Simulation summary

Task: estimate the r²SCAN result for BaCaLa2Ir (P4/mmm, No. 123).
Answer: 5d-projected local density of states at the Fermi level per eV per barium atom 1.01, 3d-projected local density of states at the Fermi level per eV per calcium atom 0.36, 5d-projected local density of states at the Fermi level per eV per lanthanum atom 0.67, 4f-projected local density of states at the Fermi level per eV per lanthanum atom 0.074 and 5d-projected local density of states at the Fermi level per eV per iridium atom 0.17

Task: estimate the r2SCAN+rVV10 result for Na2PuCdSb2 (Pmc21, No. 26).
Answer: 6d-projected local density of states at the Fermi level per eV per plutonium atom 0.13, 5f-projected local density of states at the Fermi level per eV per plutonium atom 1.43, 4d-projected local density of states at the Fermi level per eV per cadmium atom 0.002, 5s-projected local density of states at the Fermi level per eV per antimony atom 0.005 and 5p-projected local density of states at the Fermi level per eV per antimony atom 0.070